Computed values

- Y2CuAu3Ga4 [P-4m2]: r2SCAN ε″ (interband, 0.5 eV) 56, ε″ (interband, 0.75 eV) 37, ε″ (interband, 1 eV) 20, ε″ (interband, 1.25 eV) 15, ε″ (interband, 1.5 eV) 18, ε″ (interband, 2 eV) 13
- CoAu3Al6 [P3m1]: r2SCAN length of lattice vector a 4.238 angstrom, lattice parameter c 10.46 angstrom
- CaLaMo2O8 [I-4]: r2SCAN+U 5d-projected electron count per La site in the occupied bands 1.1, La 5d-band center vs. VBM (occupied states) -5.30 eV, 4f-projected electron count per La site in the occupied bands 0.2, La 4f-band center vs. VBM (occupied states) -4.22 eV, 4d-projected electron count per Mo site in the occupied bands 3.4, Mo 4d-band center vs. VBM (occupied states) -6.09 eV
- Na3Sc3RuO8 [R-3m]: r2SCAN shifted to the HSE06 gap n(0) 1.95, ε∞ 3.81, refractive index at 589 nm 2.06, birefringence Δn at long wavelengths 0.198, birefringence at 589 nm 0.313, photon energy at which the direct absorption coefficient reaches 1 μm⁻¹ 2.20 eV
- ZrS2 [I4/m]: r2SCAN+rVV10 energy above the hull (EAH) 65 meV/atom, cohesive energy of the solid 5.78 eV/atom, D_calc 3.21 g/cm3 [lab value: ZrS2 (P-3m1): cohesive energy = 5.98 eV per atom (heats of formation); ZrS2 (hexagonal, P-3m1): density = 3.82 g/cm³ (theoretical density)]
- AgIrVO6 [P-31c]: r2SCAN density of states at the Fermi level 0.21 per eV per atom
- Sr3ZnCoO6 [C2/c], neutral zinc vacancy (V_{Zn}), zinc chemical potential at its upper limit: r2SCAN+U net magnetic moment change Δμ 0.0 μ_B
- Ba6W2ON6 [R-3]: r2SCAN compression modulus 56 GPa
- BaLaGa3O7 [Cmm2]: r2SCAN nearest-neighbour bond length d(Ga–O) 1.80 angstrom, nearest-neighbour bond length d(La–O) 2.35 angstrom, nearest-neighbour bond length d(Ba–O) 2.70 angstrom
- YB [R-3m]: r2SCAN+rVV10 E_form -0.4 eV/atom
- La8Co2N [C2/m]: r2SCAN (remark: metallic, and in good metals electrons carry most of the heat) ratio of bulk to shear moduli (K/G) 2.17, longitudinal sound velocity 2.52 km/s, transverse elastic wave velocity vt 1.35 km/s, average elastic wave velocity vm 1.50 km/s, Debye temperature (ΘD) 145 K, theoretical minimum κL 0.30 W m-1 K-1
- TiSi2/diamond(001) stack: r2SCAN with HSE06 band edges (remark: this method failed its lab check) n-type Schottky barrier 3.71 eV, p-type Schottky barrier 1.58 eV